Calculated properties

## cadmium lead nitride CdPbN2 in I-42d, tetragonal
PBEsol results
cell volume V: 268.5 Å³
number of atoms in the cell: 16

## thallium sodium rhodium fluoride Tl2NaRhF6 in Fm-3m, cubic
PET-OMAD-S (machine-learned potential) results
cell volume V (Z = 4): 610.4 Å³

## Ti in Fm-3m, cubic
PET-OMat-S (machine-learned potential) results
cell volume V (4 atoms): 68.94 Å³

## TaCo2Al intermetallic in P4/mmm, tetragonal
PBE results
cell volume V: 51.56 Å³
number of atoms in the cell: 4
volume per atom: 12.89 Å³

## Sr3ZrBi5 intermetallic in P6_3/mcm, hexagonal
r2SCAN+rVV10 results
cell volume V: 571.1 Å³
number of formula units Z: 2

## Fe2Co2SiGe in Pmn2_1, orthorhombic
r²SCAN results
cell volume V: 138.6 Å³
number of formula units Z: 2

## Ca2FeN2 in C2/m
r²SCAN results
cell volume V: 312.0 Å³
number of formula units Z: 4

## InSbS2Se in P2_1/m, monoclinic
optB88-vdW results
cell volume V: 275.2 Å³
number of atoms in the cell: 10